Computed values

[r²SCAN] Mg₂Pd₈P (P4/mmm, no. 123): cell volume V = 166.4 Å³, number of atoms in the cell = 11
[PET-MAD-S 1.6 (machine-learned potential)] theta-Al₂Cu: cell volume V (12 atoms) = 173.8 Å³
[GGA-PBE] Mo4BCP2 (P-3m1): cell volume V (Z = 1) = 102.6 Å³
[GGA-PBEsol] Ni2GaSi (P4/mmm): cell volume V (4 atoms) = 45.66 Å³
[r²SCAN] V₄C₃ (Cmmm, no. 65): cell volume V = 138.1 Å³, number of formula units Z = 2, volume per atom = 9.861 Å³
[MACE-MPA-0 (machine-learned potential)] alpha-quartz SiO2 (P3221): cell volume V (9 atoms) = 120.3 Å³, volume per atom = 13.37 Å³
[r²SCAN] KIn₃O₂F₆ (P-3m1, no. 164): cell volume V = 214.7 Å³, number of formula units Z = 1
[AM05] BaCuSi (P6₃/mmc, no. 194): cell volume V (6 atoms) = 145.8 Å³
[r²SCAN] Na2LiBrI2 (Cmcm): cell volume V (Z = 4) = 704.6 Å³
[r²SCAN+rVV10] LaNI (C2/m, no. 12): cell volume V (Z = 4) = 317.6 Å³
[r²SCAN] La₂Ta₂O₇Cl₂ (C2/m, no. 12): cell volume V = 393.4 Å³, number of formula units Z = 2, volume per atom = 15.13 Å³
[GGA-PBEsol] Sr4N2HCl (R-3m): cell volume V (hexagonal axes) = 498.0 Å³, number of formula units Z = 3
[r²SCAN] CoPt₂Pd₂ (I4/mmm, no. 139): cell volume V (10 atoms) = 144.1 Å³
[SCAN] NbCd₃ (Pm-3m, no. 221): cell volume V (Z = 1) = 76.55 Å³
[PET-MAD-S 1.6 (machine-learned potential)] CsLiHgF6 (P3m1): cell volume V (9 atoms) = 174.1 Å³
[GGA-PBEsol] Na₃SeO₄F (I4/mcm, no. 140): cell volume V = 465.3 Å³, number of atoms in the cell = 36, volume per atom = 12.93 Å³
[PET-MAD-S 1.6 (machine-learned potential)] Ti₃Nb₂Pd (P4/mmm, no. 123): cell volume V = 100.7 Å³, number of atoms in the cell = 6
[MACE-MPA-0 (machine-learned potential)] cubic dibismuth tetroxide: cell volume V = 171.0 Å³, number of atoms in the cell = 12, volume per atom = 14.25 Å³
[r²SCAN] CmPS₃ (P2₁/m, no. 11): cell volume V = 207.0 Å³, number of atoms in the cell = 10
[GGA-PBEsol] HfZrMo₂N₄ (C2, no. 5): cell volume V = 339.5 Å³, number of formula units Z = 4
[GGA-PBEsol] Mg7ZnO8 (R-3m): cell volume V (hexagonal axes) = 450.3 Å³, number of formula units Z = 3
[r²SCAN] YMg3Au2 (Pmc21): cell volume V (Z = 2) = 255.5 Å³
[HSE06] Cr2Ta2O11 (R-3m): cell volume V (hexagonal axes, 45 atoms) = 722.7 Å³
[GGA-PBEsol] Sn₂STe (Pmc2₁, no. 26): cell volume V = 223.2 Å³, number of formula units Z = 2
[GGA-PBE] CuBeP (F-43m, no. 216): cell volume V (12 atoms) = 153.1 Å³
[rev-vdW-DF2] HfSnS₂ (R-3m, no. 166): cell volume V (hexagonal axes, 12 atoms) = 288.3 Å³
[r²SCAN] AcInO3 (Pnma): cell volume V = 294.6 Å³, number of atoms in the cell = 20
[r²SCAN] Li₄AgNiO₃ (P4/mmm, no. 123): cell volume V = 92.97 Å³, number of formula units Z = 1, volume per atom = 10.33 Å³
[r²SCAN] Y₂Pd₃Ga₄ (Cmce, no. 64): cell volume V (Z = 4) = 648.4 Å³
[PET-OMat-S (machine-learned potential)] Pt₅Li (P4/mmm, no. 123): cell volume V (Z = 1) = 90.38 Å³
[LDA] Zn2GeTe4 (I-42m): cell volume V (Z = 2) = 408.5 Å³
[PBE+D3(BJ)] Na2BeSiO4 (Pc): cell volume V (16 atoms) = 171.0 Å³